{"compound": "tetragonal Pd₂Pu", "space_group": "I4/mmm, No. 139", "method": "PBEsol", "unit cell volume [Å³]": 227.3, "number of atoms in the cell": 12, "volume per atom [Å³]": 18.94}